With MACE-MPA-0 (machine-learned potential), we obtain for orthorhombic MgSn2Sb2 (space group Cmc21) a unit-cell volume (20 atoms) of 578.0 Å³ and a volume per atom of 28.90 Å³.

Calculations on AgI (space group F-43m) with PBEsol yield a unit-cell volume of 270.5 Å³ and a number of atoms in the cell of 8.

With PET-OMAD-S (machine-learned potential), we obtain for hexagonal AuCoO2 (space group P63/mmc) a unit-cell volume of 85.91 Å³ and a number of formula units Z of 2.

Calculations on cubic YZrPt4 (space group F-43m) with optB86b-vdW yield a unit-cell volume (Z = 4) of 432.5 Å³ and a volume per atom of 18.02 Å³.

With r²SCAN+rVV10, we obtain for orthorhombic Mo2SiSe2S4 (space group Cmm2) a unit-cell volume (36 atoms) of 836.6 Å³.

With MS2, we obtain for monoclinic ordered CdTe0.25Se0.25S0.5 (space group Cm) a unit-cell volume (16 atoms) of 450.1 Å³.

Calculations on trigonal ordered CdCu2S1.5Se1.5 (space group P3m1) with r²SCAN+SOC yield a unit-cell volume (12 atoms) of 251.7 Å³.

With PBEsol+D3(BJ), we obtain for Mg2Hg3S5 (space group I-4m2) (remark: doubtful: it relaxed to a cell whose proportions differ from the given one's by over 8%) a unit-cell volume of 463.1 Å³, a number of atoms in the cell of 20 and a volume per atom of 23.16 Å³.

With rev-vdW-DF2, we obtain for hexagonal CrVSe2Te2 (space group P-6m2) a unit-cell volume of 130.2 Å³ and a number of atoms in the cell of 6.

Calculations on Ba4MgZn3Ge4 (space group I-42m) with HSE06 yield a unit-cell volume of 653.0 Å³ and a number of formula units Z of 2.

Calculations on orthorhombic Y2CuGe6 (space group Amm2) with SevenNet-l3i5 (machine-learned potential) yield a unit-cell volume (18 atoms) of 357.0 Å³ and a volume per atom of 19.83 Å³.

With r2SCAN, we obtain for monoclinic MoAgSi2 (space group C2/m) a unit-cell volume of 486.7 Å³ and a number of formula units Z of 8.